Calculated properties

formula  symmetry  case  functional  total-energy difference E − E(ordered P63/mmc) [meV atom⁻¹]
trigonal YNbN<sub>2</sub>  No. 156  ordered P3m1 structure with 25% unlike-atom pairs  MACE-MPA-0 (machine-learned potential)  127.1